First-principles data

[r2SCAN] Li2HgO2 in R-3m, #166: net magnetic moment = 0.00 μB/atom
[HSE06] LiAg5Br8 in I-4: theoretical band gap = 0.00 eV
[r²SCAN+rVV10] RbKSnSeS2 in P-1, #2: formation energy = -1.10 eV/atom
[phonons at Γ and the response to a field (r²SCAN+rVV10)] AgCdGaTe3 in Cc, #9, temperature: 600, bands: hse06, carriers: electrons, doping: 19: static permittivity, as AMSET was given it = 11.9, polar phonon's effective energy = 20 meV
[r²SCAN+rVV10] Hg3BeTe4 in P-43m, #215: theoretical least direct gap = 0.50 eV
[r²SCAN+U] Ba3FeO4 in R-3c, #167: largest spin moment within a sphere = 3.17 μB
[AM05] Co2MnNiB2 in Fmm2, #42, shear strain of +2.25% between the [001] and [100] directions: net magnetic moment = 0.81 μB/atom
[r²SCAN+rVV10] ScSb3Te6 in R-3m, #166: bulk modulus = 30 GPa
[r²SCAN+rVV10] C6H14Cl2N2O2Zn in P-1, #2: distance to the next valence band = 0.01 eV
[r²SCAN+D3(BJ)] Nb2WSe6 in C2/m: volume = 21.8 Å³/atom
[PBEsol+DMFT] delafossite PdCoO2: largest lasting moment of a d shell in the paramagnet = 0.054 μB, largest instantaneous moment of a d shell = 1.033 μB, mass enhancement of the quasiparticles = 1.228
[r²SCAN + SOC] MgAs4 in P41212 (remark: The undoped crystal's own electrons and holes change the coefficient by 10 μV/K or more up to 10¹⁸ per cm³ at 900 K, and the second set's often at heavier doping and lower temperature too. Those values hang on the gap, and on giving electrons and holes the same relaxation time. r2SCAN usually makes a gap too narrow. HSE06 gives these bands a gap of 1.45 eV): undoped conductivity over relaxation time (a, 600 K) = 0.00015 ×10¹⁸ per Ω m s, undoped conductivity over relaxation time (a, 900 K) = 0.012 ×10¹⁸ per Ω m s, undoped conductivity over relaxation time (c, 600 K) = 0.00013 ×10¹⁸ per Ω m s, undoped conductivity over relaxation time (c, 900 K) = 0.0083 ×10¹⁸ per Ω m s
[PBEsol] Hg3SSe2 in Cmc2_1, #36, (100)-oriented surface, 12.8 Å thin film: surface ionization energy = 5.39 eV
[r²SCAN+rVV10 with HSE06 band edges] SrBi2O4 in C2/m, #12, O monovacancy (V(O)), crystallographic site 4i, (x, y, z) = (0.33, 0, 0.58) (remark: further charges may be stable): zero phonon line (hole capture at charge +1) = 2.24 eV, relaxation energy (hole capture at charge +1) = 1.73 eV, mean phonon energy (hole capture at charge +1) = 23 meV, lower bound on the Huang Rhys factor (hole capture at charge +1) = 73.8, classical barrier to nonradiative capture (hole capture at charge +1) = 0.04 eV
[r²SCAN with HSE06 band edges] Zn2SnO4 in Cmmm, #65, Li dopant on a Zn site (Li(Zn)), under the most favorable growth conditions for the defect (remark: further charges may be stable): formation energy with Fermi level in mid gap = 1.16 eV
[r²SCAN+U] Ca3MnO4 in C2/m, #12: mean electron effective mass = 0.78 m_e
[LDA] Zr3Ir2RhAl3 in P-62m: volume = 16.6 Å³/atom
[r2SCAN] Mg2Pt in I4/mcm, #140: density = 7.20 g/cm³, energy above competing phases = -8 meV/atom, cohesive energy = 3.77 eV/atom, states at Fermi level = 0.23 per eV per atom
[r²SCAN+rVV10] a-Sn-In-O (cation ratio Sn:In = 61:39) (remark: a learned potential made the glass): Cahill-Pohl minimum thermal conductivity at 300 K = 0.94 W/(m K), Cahill-Pohl minimum thermal conductivity at high temperature = 1.1 W/(m K), longitudinal speed of sound = 5.14 km/s, transverse speed of sound = 2.61 km/s
[HISS] HfWSe4 in C2/m: theoretical band gap = 0.00 eV
[r2SCAN] film of LaRh3 on BeTe(001): interface energy = -0.49 J/m²
[PBEsol] Zn4Sn3GeN8 in P1: hole mass (harmonic mean over directions) = 0.215 m_e, energy of mixing from ZnGeN2 and ZnSnN2 in the Pna21 structure = 9.104 meV/atom
[r²SCAN+U] Tl2Ti2GeMoO10 in Pna21: formation energy = -2.25 eV/atom
[r2SCAN] AuAlS2 in R-3m, #166: shear modulus = 32.8 GPa, Young's modulus = 87.5 GPa, Poisson ratio = 0.33, density = 6.17 g/cm³, hydrostatic bulk modulus = 78.2 GPa, universal anisotropy index = 5.4